Computed values

crystal & symmetry & case & functional & remark & result & lab value \\
\hline
corundum-type V$_{2}$O$_{3}$ & R$\bar{3}$c, no. 167 & - & harmonic phonons in HSE06 (with PBEsol+U's Born charges) & - & vibrational entropy at 298 K by HSE06 75.5 J/(mol K); harmonic heat capacity at 298 K by HSE06 92.0 J/(mol K); ratio of the lowest phonon gap's upper edge to its lower (1 if there is no gap) by HSE06 1; highest phonon at Γ without the LO shift by HSE06 692 cm⁻¹; most imaginary phonon (negative, or 0 if there is none) by HSE06 0 cm⁻¹; lowest optical phonon at Γ (negative if imaginary) by HSE06 214 cm⁻¹ & standard entropy 98.07 J/(mol K) (298 K), heat capacity 103.2 J/(mol K) (298 K) \\
Sr-Rh-Ga compound SrRhGa & P4/nmm, no. 129 & - & PBEsol+DMFT & - & electronic heat capacity coefficient γ 2.013 mJ/(mol K²) & - \\
Ca3ZnGe3 & Imm2 & - & r²SCAN, harmonic & - & ratio of the lowest phonon gap's upper edge to its lower (1 if there is no gap) by r2SCAN 1.06; zero-point energy by r2SCAN 27.8 meV per atom; vibrational entropy at 298 K by r2SCAN 249.2 J/(mol K) & - \\
K4GeSe4 & Pnma & - & a learned potential, harmonic, on a structure that the potential relaxed and DFT didn't & - & ratio of the lowest phonon gap's upper edge to its lower (1 if there is no gap) by a learned potential 1.14; zero-point energy by a learned potential 23.2 meV per atom; vibrational entropy at 298 K by a learned potential 379.8 J/(mol K) & - \\
La$_{4}$ZnTe$_{3}$ (lanthanum zinc telluride) & Pm$\bar{3}$m, no. 221 & element: Zn & r²SCAN+rVV10, harmonic & - & ratio of the lowest phonon gap's upper edge to its lower (1 if there is no gap) by r2SCAN 1; zero-point energy by r2SCAN 18.9 meV per atom; vibrational entropy at 298 K by r2SCAN 359.2 J/(mol K); mean frequency of Zn's vibrations by r2SCAN 102 cm⁻¹; mean force constant of Zn by r2SCAN 41 N/m; root-mean-square displacement of Zn along one axis at 0 K by r2SCAN with dispersion forces 0.0521 Å & - \\
PrRuSi (praseodymium ruthenium silicide) & P4/nmm, no. 129 & fixed PrCoSi cell & PBEsol+DMFT & - & electronic heat capacity coefficient γ 5.589 mJ/(mol K²) & - \\
La$_{2}$Rh$_{6}$P (lanthanum rhodium phosphide) & Fm$\bar{3}$m, no. 225 & - & r²SCAN, harmonic & - & ratio of the lowest phonon gap's upper edge to its lower (1 if there is no gap) by r2SCAN 1.87; zero-point energy by r2SCAN 28.3 meV per atom; vibrational entropy at 298 K by r2SCAN 333.0 J/(mol K) & - \\
TaNbMo$_{2}$C$_{2}$ (tantalum niobium molybdenum carbide) & P3m1, no. 156 & - & PBEsol+DMFT & - & electronic heat capacity coefficient γ 5.496 mJ/(mol K²) & - \\
amorphous 51.8In$_{2}$O$_{3}$–30Ga$_{2}$O$_{3}$–18.2SiO$_{2}$ (mol%) & - & - & r²SCAN+rVV10 & a learned potential made the glass & vibrational entropy at 300 K 2.48 k_B per atom; zero-point energy 68.8 meV/atom & - \\
Ca3Pd4Zn2 & C2/m & - & r2SCAN & - & energy above hull 37 meV/atom; cohesive energy 3.51 eV/atom; states at Fermi level 0.37 per eV per atom; unenhanced Sommerfeld coefficient 7.83 mJ/(mol K²); density 6.01 g/cm³ & - \\
Yb-Mg-Pd compound YbMgPd & Pnma, no. 62 & - & r2SCAN & - & energy above hull 0.0 meV/atom; cohesive energy 3.29 eV/atom; states at Fermi level 0.72 per eV per atom; unenhanced Sommerfeld coefficient 5.07 mJ/(mol K²); density 7.82 g/cm³; formation energy with spin-orbit coupling -0.684 eV/atom & - \\
Pb$_{3}$TaTi$_{2}$O$_{9}$ (lead tantalum titanium oxide) & P$\bar{3}$m1, no. 164 & - & PBEsol+DMFT & - & electronic heat capacity coefficient γ 13.67 mJ/(mol K²) & - \\